Simulation summary

Crystal  Symmetry  Theory  Result
LuAg2  I4/mmm  rVV10  unit cell volume (6 atoms) 125.3 Å³
SiF4  I-43m  r2SCAN+rVV10  unit cell volume (10 atoms) 144.1 Å³